DFT results

Crystal	Symmetry	System	Theory	Result
monoclinic FrAgCu2Se2	C2/m	-2% (010) biaxial strain	PBEsol+SOC	calculated smallest direct gap 1.585 eV
orthorhombic Rb2SiSb2	Ibam	+0.5% (010) biaxial strain	SOGGA	calculated smallest direct gap 0.715 eV
tetragonal NaBaAgSnSe4	I-4	-	HSE06	calculated smallest direct gap 2.150 eV; hole mass (harmonic mean over directions) 0.785 m_e
tetragonal CsK2AsO4	I-42m	-1% uniaxial deformation along [110]	r2SCAN	calculated smallest direct gap 4.214 eV